DFT results

HSE06 run on BeO (P42/mnm) finished: calculated smallest valence-to-conduction band separation at the same k-point = 9.23 eV, density = 2.94 g/cm^3; vs experimental value: density = 2.69 g/cm³ (rutile, high-temperature form, above about 2050 C); BeO (P63mc): band gap = 10.6 eV